1. pyrochlore Mn2Y2O7, (211) slab: r2SCAN+U H adsorption energy at an anion site -2.69 eV